DFT results

| Crystal | Symmetry | Functional | Daylight transmittance of a metal's 10 nm film by DMFT [%] | Paramagnet's gap in DMFT's optics [eV] | Weight of the conductivity under 0.5 eV by DMFT, as a share of the bands' [%] | Absorption coefficient at 5000 nm by DMFT [per μm] | Reflectance at 5000 nm by DMFT [%] | Solar absorptance of a flat surface by DMFT [%] |
|---|---|---|---|---|---|---|---|---|
| Co$_{4}$Ga$_{3}$Ge | #146 | r2SCAN+DMFT at 600 K with a fixed double counting | 26 | 0.0 | 85 | 22.8 | 81 | 48.4 |
| Mn$_{2}$Ge | #194 | r2SCAN+DMFT at 600 K with a fixed double counting | 25 | 0.0 | 47 | 22.2 | 80 | 44.9 |